Computed values

formula  space group  method  formation energy [eV/atom]
monoclinic Ca₂Sn₃O₈  C2/m  r2SCAN meta-GGA  -2.3